Calculated properties

| crystal | space group | functional | remark | result |
|---|---|---|---|---|
| silver zinc lead telluride Ag$_{2}$ZnPbTe$_{4}$ | I$\bar{4}$2m | r²SCAN | - | density of states N(E) averaged over approximately E$_{F}$ ± 0.2 eV 0.308 states/eV per atom |
| ordered LaRuSi$_{0.75}$Ge$_{0.25}$ | I4mm | r²SCAN | without LO-TO splitting | highest-frequency Γ mode without LO–TO splitting 353 cm-1 |
| Pb4BiMg2Nb3O20 | Amm2 | r²SCAN | - | mass per unit volume 7.30 g/cc; energy relative to competing phases 83 meV per atom; cohesion energy 4.94 eV atom⁻¹; N(E$_{F}$) 0.10 per eV per atom |
| AgGaSnSe4 | I-4 | r2SCAN and r2SCAN+rVV10 | - | refractive index n$_{⊥}$ for polarisation normal to c 2.762; refractive index for light polarized along the c axis 2.781 |
| VSbF$_{5}$ | C2/c | HSE | - | theoretical band-gap energy 2.19 eV |
| Sr2Ca7N6 | Cm | r²SCAN | - | formation energy -0.86 eV atom⁻¹ |
| K3Eu(PO4)2 | P21/m | r²SCAN | - | bulk modulus B$_{0}$ 57 GPa |
| ScCo2NiB | P4/mmm | r²SCAN | - | CIE 1976 lightness 78; a* -2; b* (CIELAB color) 5; CIELAB chroma 6 |
| ordered YScSe$_{1.5}$S$_{0.5}$ | Pm | HSE | - | volume 21.3 Å3/atom |
| La$_{3}$BC$_{3}$ | Cmcm | r²SCAN | - | Pugh's ductility index (B/G) 2.57; longitudinal sound velocity 4.91 km/s; shear wave velocity 2.49 km/s; v$_{m}$ 2.79 km/s; Debye temperature (Θ$_{D}$) 314 K; glass limit of κ$_{lat}$ 0.79 W m⁻¹ K⁻¹ |
| PrZnSbO | P4/nmm | HSE | - | volume 21.2 Å3/atom |
| I4/mmm Ba3In2O6(001) on I-43m Ca4Al6O13(100) | - | r2SCAN+rVV10 | - | work of separation 1.28 J/m^2; smallest cross-interface atomic separation 1.77 Å; dipole potential step across the interface 0.408 eV |